Compound & Symmetry & Method & Remark & Magnetic moment per formula unit [μB] \\
\hline
FeCo$_{4}$Zn$_{5}$ & P4/mmm & OFR2 & another spin order may be lower & 8.11 \\